Calculated properties

Formula & Symmetry & Functional & Result & measured \\
\hline
HfAs$_2$O$_7$ & R-3 & DFT (r2SCAN) & high-frequency dielectric constant 2.80; frequency of the softest optical mode at the Brillouin-zone center 42 cm-1; highest phonon frequency at Γ with the non-analytical term correction 1076 cm-1 & - \\
NiP$_2$ & R-3 & DFT (r2SCAN) & high-frequency dielectric constant 24.73; minimum optical vibrational frequency 98 cm-1; highest phonon frequency at Γ with the non-analytical term correction 447 cm-1; refractive index for light polarised along the slowest principal axis 5.44; mean Born effective charge Z* of nickel -1.96 e & - \\
Tl(IO$_3$)$_3$ & R-3 & DFT (r2SCAN) & high-frequency dielectric constant 4.34 & - \\
beta-GaS & P6$_3$/mmc & DFT (r2SCAN) & high-frequency dielectric constant 5.55; frequency of the softest optical mode at the Brillouin-zone center 16 cm-1; highest phonon frequency at Γ with the non-analytical term correction 362 cm-1 & electronic permittivity 5.3 (hexagonal, along c) \\